DFT results

## NiAg₂CuO₄ (space group #10)
PBEsol results
remark: doubtful: this method may have relaxed the cell to another structure than the given one
DOS within ~0.4 eV of EF: 0.549 states/eV per atom
spin polarisation near the Fermi level: -10.64 %
largest single-site spin moment (m_max): 0.452 Bohr magnetons

## MgLa2CoC (space group P4/mmm), Al substituting for Co, 1 in 6
HSE12s results
DOS within ~0.4 eV of EF: 0.566 states/eV per atom

## Sc₃IrZn₂ (space group #139), I4/mmm-type order, 56% pairs of dissimilar atoms
LDA results
DOS within ~0.4 eV of EF: 0.620 states/eV per atom

## VNiSi (space group #62), biaxial ε∥ = -2%, (010) plane
rMS-RPBEl results
DOS within ~0.4 eV of EF: 0.755 states/eV per atom

## LaYAgZn (space group #216)
LDA results
DOS within ~0.4 eV of EF: 1.040 states/eV per atom

## Hf₅Ga₂N₃ (space group #166), neutral missing Ga atom, simulation box of 40 atoms
PBEsol results
DOS within ~0.4 eV of EF: 0.424 states/eV per atom

## PdSn₃P₄ (space group #25)
PBEsol results
DOS within ~0.4 eV of EF: 0.288 states/eV per atom
energy relative to the I4̄2m ordering: 45.26 meV per atom

## Mg₂LaAg (space group #216), neutral missing Mg atom (next to 4 Ag and 4 Mg), simulation box of 64 atoms
r2SCAN results
DOS within ~0.4 eV of EF: 0.610 states/eV per atom

## ZrTi₇Au₂Ag₂ (space group #107), biaxial ε∥ = +0.75%, (001) plane
PBEsol results
DOS within ~0.4 eV of EF: 0.753 states/eV per atom
strain energy Es: 0.445 meV per atom
mean in-plane normal stress in the tension-positive convention: 0.688 GPa

## BaNb₇O₉ (space group #123), substitutional Cd on the Nb site (site 3 of 3), with 7.14% cadmium
PBEsol results
DOS within ~0.4 eV of EF: 0.310 states/eV per atom

## Ti₅TaSb₂ (space group #115), neutral Ta on the Ti site (site 1 of 2), simulation box of 32 atoms
HSE06 results
DOS within ~0.4 eV of EF: 1.066 states/eV per atom

## AlGa₅N₅As (space group #187)
LDA results
DOS within ~0.4 eV of EF: 0.123 states/eV per atom

## La₂Sn₅ (space group #10), neutral N in an interstitial position, simulation box of 28 atoms
r2SCAN results
DOS within ~0.4 eV of EF: 0.474 states/eV per atom

## Mg₃CuO₄ (space group #221)
WC results
DOS within ~0.4 eV of EF: 0.168 states/eV per atom

## K₂AgCuF₆ (space group #139)
r2SCAN+D3(BJ) results
DOS within ~0.4 eV of EF: 0.323 states/eV per atom

## Ti₅Ge₃ (space group #193), substitutional Na on the Ti site (8-fold site), 1 in every 20 substituted
r2SCAN results
DOS within ~0.4 eV of EF: 0.693 states/eV per atom

## Sn₄Ge₃ (space group #1)
LDA results
DOS within ~0.4 eV of EF: 0.086 states/eV per atom

## Pb₃Sn₂HgSe₆ (space group #2), substitutional Au on the Pb site (site 2 of 2), 1 in every 9 substituted
HSE06 results
DOS within ~0.4 eV of EF: 0.181 states/eV per atom

## Nb₃Ir (space group #223), substitutional As on the Ir site, 1 in every 8 substituted
r2SCAN+SOC results
DOS within ~0.4 eV of EF: 0.690 states/eV per atom

## Y₂TiAl₉ (space group #164)
LDA results
DOS within ~0.4 eV of EF: 0.329 states/eV per atom
E_mix (ref. YAl₃ and TiAl₃, both Pm3̄m): 20.19 meV per atom

## La₄PTeSe₂ (space group #10)
BEEF-vdW results
DOS within ~0.4 eV of EF: 0.591 states/eV per atom

## SrLaTi₂O₆ (space group #121), neutral La on the Sr site, simulation box of 40 atoms
r2SCAN results
DOS within ~0.4 eV of EF: 0.333 states/eV per atom

## Hf₃ZrV₂N₆ (space group #187)
PBEsol results
DOS within ~0.4 eV of EF: 0.496 states/eV per atom
shear modulus (VRH average): 144.4 GPa
Hill-averaged Young's modulus: 370.2 GPa
C11: 501.2 GPa
C12: 162.4 GPa
C13: 163.4 GPa

## Pt5Ag4 (space group I4/mmm)
LAK results
DOS within ~0.4 eV of EF: 0.613 states/eV per atom

## Yb3Si5 (space group P31m)
r2SCAN results
remark: doubtful
DOS within ~0.4 eV of EF: 4.166 states/eV per atom

## Ni₃Se₄O₂ (space group #146)
LDA results
DOS within ~0.4 eV of EF: 0.633 states/eV per atom
shear modulus (VRH average): 12.77 GPa
Hill-averaged Young's modulus: 36.84 GPa
frequency of the highest optical mode at Γ in the computed cell: 702.4 cm⁻¹
Voigt-Reuss-Hill Poisson ratio ν_VRH: 0.443

## L12 TiPd₃ (space group #221), substitutional Ru on the Ti site, 1 in every 8 substituted
r2SCAN results
DOS within ~0.4 eV of EF: 0.409 states/eV per atom
spin polarisation near the Fermi level: -16.05 %
net μ_spin per cell: 4.132 Bohr magnetons
largest single-site spin moment (m_max): 2.572 Bohr magnetons

## Ir₄CuNi₃ (space group #42)
PBEsol results
DOS within ~0.4 eV of EF: 1.274 states/eV per atom

## Hf2GeSb (space group R3m)
r2SCAN results
DOS within ~0.4 eV of EF: 0.467 states/eV per atom

## HfTiCrIr (space group #139)
optPBE-vdW results
DOS within ~0.4 eV of EF: 0.828 states/eV per atom
spin polarisation near the Fermi level: -28.66 %
largest single-site spin moment (m_max): 0.922 Bohr magnetons
E_mix (ref. Hf₂CrIr and Ti₂CrIr, both P4/mmm): 32.68 meV per atom

## CaIn₂ (space group #194), substitutional Ag on the In site, with 25% silver
LAK results
DOS within ~0.4 eV of EF: 0.470 states/eV per atom

## Hf₁₁Ru (space group #71), biaxial ε∥ = -3.6%, (010) plane
PBEsol results
DOS within ~0.4 eV of EF: 1.074 states/eV per atom
strain energy Es: 16.35 meV per atom
mean in-plane normal stress in the tension-positive convention: -3.376 GPa